Calculated properties

Measurements on V5O9 (P-1) find a formation enthalpy of -3380.4 kJ/mol (298 K). According to r²SCAN+U, Magnéli phase V5O9 (P-1) has an E$_{form}$ of -2.50 eV per atom. According to r²SCAN, Ga$_{4}$In$_{3}$MgSr$_{2}$ (P$\bar{4}$m2) has an E$_{form}$ of -0.43 eV per atom. At the MACE-MPA-0 (machine-learned potential) level, AgPt$_{2}$Mg$_{6}$ (P$\bar{3}$m1) shows an E$_{form}$ of -0.50 eV per atom. At the r²SCAN level, Ag$_{6}$Pd$_{7}$ (R$\bar{3}$m) shows an E$_{form}$ of 0.02 eV per atom. According to HSE, Tm2Ti2O7 (Fd-3m) has an E$_{form}$ of -3.52 eV per atom. At the r²SCAN level, Au$_{2}$PtBa$_{3}$ (Cmmm) shows an E$_{form}$ of -0.79 eV per atom. At the rev-vdW-DF2 level, K2CuIn3Se6 (C2/c) shows an E$_{form}$ of -0.74 eV per atom. According to B3LYP, LaV2Al20 (Fd-3m) has an E$_{form}$ of -0.28 eV per atom. According to r²SCAN, Mg6Al7 (R-3m) has an E$_{form}$ of -0.01 eV per atom. According to optB86b-vdW, trizirconium tetranitride (C2/m) (remark: doubtful: it includes the strain energy of another functional's geometry) has an E$_{form}$ of -1.76 eV per atom. At the r²SCAN+rVV10 level, LaYTe3 (Cmcm) shows an E$_{form}$ of -1.78 eV per atom. According to r²SCAN, Cu$_{3}$Pd$_{6}$Cr (P2$_{1}$/m) has an E$_{form}$ of -0.10 eV per atom. According to GGA-PBEsol, Cu3Al4Si4 (Ibam) has an E$_{form}$ of -0.01 eV per atom. According to r²SCAN, CuGaCl4 (I-4) (remark: doubtful: it relaxed to a cell whose proportions differ from the given one's by over 8%) has an E$_{form}$ of -1.10 eV per atom. According to r²SCAN+rVV10, La3Bi2Se (P-3m1) has an E$_{form}$ of -1.61 eV per atom. According to r²SCAN+U, TiCrYO$_{5}$ (Pbam) has an E$_{form}$ of -3.28 eV per atom.